{"formula": "Mg3Zn3Te5Se", "sg": "Cm", "xc": "rVV10", "unit cell volume [Å³]": 731.3, "number of atoms in the cell": 24, "volume per atom [Å³]": 30.47}
{"formula": "Ga3AlPSb3", "sg": "R3m", "xc": "MACE-MPA-0 (machine-learned potential)", "unit cell volume (hexagonal axes) [Å³]": 659.7, "number of formula units Z": 3}
{"formula": "hexagonal Pd2Ge", "sg": "P-62m", "xc": "PET-OMAD-S (machine-learned potential)", "unit-cell volume [Å³]": 132.2, "number of formula units Z": 3, "volume per atom [Å³]": 14.69}
{"formula": "W4FeSi2B", "sg": "I4/mcm", "xc": "r2SCAN", "cell volume V [Å³]": 412.2, "number of formula units Z": 4}
{"formula": "MnTiO(PO4)", "sg": "C2/c", "xc": "r²SCAN+U", "unit cell volume (32 atoms) [Å³]": 377.0, "volume per atom [Å³]": 11.78}
{"formula": "BaSrNiBiO6", "sg": "I-4m2", "xc": "PBEsol", "conventional cell volume (20 atoms) [Å³]": 262.0, "volume per atom [Å³]": 13.10}
{"formula": "Ga3AlBN5", "sg": "R3m", "xc": "PBEsol", "cell volume V (hexagonal axes) [Å³]": 303.9, "number of formula units Z": 3}
{"formula": "Ba3FeSb2O6", "sg": "P-3m1", "xc": "PBEsol", "remark": "not the ground state", "volume of the unit cell (12 atoms) [Å³]": 198.4, "volume per atom [Å³]": 16.53}
{"formula": "Pd3Te2 (palladium telluride)", "sg": "R32", "xc": "r²SCAN+SOC", "conventional cell volume (hexagonal axes) [Å³]": 322.8, "number of atoms in the cell": 15}
{"formula": "Ag2HgSnS2TeSe", "sg": "P1", "xc": "r2SCAN", "unit cell volume [Å³]": 220.1, "number of formula units Z": 1, "volume per atom [Å³]": 27.52}
{"formula": "MoVW2Se8", "sg": "P2/m", "xc": "rev-vdW-DF2", "volume of the unit cell (12 atoms) [Å³]": 243.9}
{"formula": "CaCd2P2", "sg": "P-3m1", "xc": "PET-OMAD-S+D3(BJ) (machine-learned potential)", "cell volume V [Å³]": 103.4, "number of formula units Z": 1}
{"formula": "CsKNaSb (cesium potassium sodium antimonide)", "sg": "P-3m1", "xc": "HSE06", "unit cell volume [Å³]": 336.9, "number of atoms in the cell": 8}
{"formula": "TaWMo2P4 (tantalum tungsten molybdenum phosphide)", "sg": "Cm", "xc": "SevenNet-0 (machine-learned potential)", "unit cell volume (Z = 2) [Å³]": 238.3}
{"formula": "Ru2Co2Ni intermetallic", "sg": "P2/m", "xc": "PBEsol", "unit cell volume [Å³]": 118.4, "number of atoms in the cell": 10}
{"formula": "Fe4Pt3Co intermetallic", "sg": "P-1", "xc": "PBEsol", "unit-cell volume [Å³]": 102.4, "number of atoms in the cell": 8}